SevenNet-l3i5 (machine-learned potential) run on BiLiMg14O16 (space group P4/mmm, No. 123) finished: cell volume V = 329.0 Å³, number of atoms in the cell = 32
PBE run on MnSnTe3 (space group R3, No. 146) finished: unit-cell volume (hexagonal axes) = 870.0 Å³, number of atoms in the cell = 30
r2SCAN+D4 run on FNO (space group P212121, No. 19) finished: unit cell volume = 169.0 Å³, number of atoms in the cell = 12, volume per atom = 14.08 Å³
HSE06 run on FeGa5Sc (space group P4/mmm, No. 123) finished: cell volume V = 111.5 Å³, number of atoms in the cell = 7